Q: What does hybrid DFT (HSE06) give for AlAuGeSe₄ (I-4, #82) (lattice fixed to that of AuAlSiSe₄)?
A: The electron effective mass m* is 0.17 mₑ.

Q: What does MS0 give for BaCaS₄Sr₂ (Cmmm, #65) (biaxially strained by -3% in the (001) plane, cell otherwise fixed) (remark: doubtful)?
A: The electron effective mass m* is 0.43 mₑ.

Q: What does DFT (r2SCAN) give for PtS₇Sn₃Te (R3m, #160) (+1% uniaxial strain parallel to [0001]) (remark: doubtful)?
A: The electron effective mass m* is 0.55 mₑ.

Q: What does r²SCAN+rVV10 give for As₂Br₉Rb₃ (P-3m1, #164)?
A: The electron effective mass m* is 0.35 mₑ.

Q: What does r²SCAN+U give for La3Ga2CrO9 (P-3m1)?
A: The electron effective mass m* is 0.66 mₑ.

Task: estimate the r²SCAN+rVV10 result for KPSn (R3m, #160).
Answer: electron effective mass m* 0.35 mₑ

Task: estimate the DFT (PBEsol) result for F₂H₃K₅ (C2/m, #12).
Answer: electron effective mass m* 0.99 mₑ

Q: What does DFT (r2SCAN) give for Li₂Na₃O₆Pu (C2/m, #12)?
A: The electron effective mass m* is 9.40 mₑ.

Task: estimate the r²SCAN+D4 result for Al₃GaS₄Se₄Sr₂ (Pm, #6).
Answer: electron effective mass m* 0.69 mₑ

Task: estimate the hybrid DFT (HSE06) result for barium hexafluorostannate (BaSnF₆) (Fm-3m, #225) (biaxially strained by +1.6% in the (111) plane, cell otherwise fixed).
Answer: electron effective mass m* 0.68 mₑ

Task: estimate the r²SCAN+rVV10 result for β-copper hypophosphite.
Answer: electron effective mass m* 18.00 mₑ

Q: What does hybrid DFT (HSE06) give for B₂GeO₃S₃Zr (P1, #1)?
A: The electron effective mass m* is 1.78 mₑ.

Q: What does r²SCAN+rVV10 give for AtAu (C2/m, #12)?
A: The electron effective mass m* is 0.27 mₑ.

Q: What does DFT (r2SCAN) give for CuF₈NaPd₂ (P-1, #2)?
A: The electron effective mass m* is 15.00 mₑ.

Q: What does hybrid DFT (HSE06) give for As₂O₈PbTi (C2/m, #12) (+3% isotropic strain within the (010) plane)?
A: The electron effective mass m* is 1.28 mₑ.

Task: estimate the r²SCAN+rVV10 result for ordered NaI₀.₅Cl₀.₅ (R-3m, #166).
Answer: electron effective mass m* 0.38 mₑ

Q: What does hybrid DFT (HSE06) give for AsGeO₆V (P312, #149) (remark: doubtful)?
A: The electron effective mass m* is 1.34 mₑ.

Task: estimate the rMGGAC result for Ge₂N₂O (Cmc2₁, #36).
Answer: electron effective mass m* 0.33 mₑ

Q: What does TASK give for AlGaN₄Sc₂ (Pmmm, #47)?
A: The electron effective mass m* is 0.33 mₑ.

Task: estimate the hybrid DFT (HSE06) result for K2Ti4O9 (C2/m) (at 8 GPa) (remark: doubtful).
Answer: electron effective mass m* 2.32 mₑ

Task: estimate the PBEsol+U result for PbLa2TiO6 (P21/c).
Answer: electron effective mass m* 0.74 mₑ

Q: What does DFT (r2SCAN) give for CuGd₂RbS₃Se (Cmcm, #63)?
A: The electron effective mass m* is 0.87 mₑ.

Q: What does r²SCAN+U give for Bi₂LiMnO₆ (R3, #146)?
A: The electron effective mass m* is 7.20 mₑ.

Task: estimate the WC result for ordered In₀.₅Al₀.₅Sb (P3m1, #156).
Answer: electron effective mass m* 0.03 mₑ

Q: What does DFT (PBEsol) give for sodium indate (NaInO₂) (I-42d, #122)?
A: The electron effective mass m* is 0.30 mₑ.

Q: What does r²SCAN+rVV10 give for RbNaReBr6 (P-31c)?
A: The electron effective mass m* is 9.70 mₑ.

Q: What does DFT (PBEsol) give for CsPbAs (R3m)?
A: The electron effective mass m* is 0.40 mₑ.

Q: What does DFT (r2SCAN) give for K₅O₄Sc (Pmmn, #59)?
A: The electron effective mass m* is 0.56 mₑ.

Q: What does DFT (PBEsol) give for BiLu₂O₈Sb (C2, #5)?
A: The electron effective mass m* is 0.32 mₑ.

Task: estimate the vdW-DF2 result for TaNbN2 (Imm2) (-1% biaxial strain in the (001) plane).
Answer: electron effective mass m* 0.50 mₑ

Q: What does DFT (r2SCAN) give for Cs₃F₈KRb₄ (R-3m, #166)?
A: The electron effective mass m* is 0.47 mₑ.

Q: What does DFT (r2SCAN) give for Pd3Se2S (P42/mbc)?
A: The electron effective mass m* is 0.32 mₑ.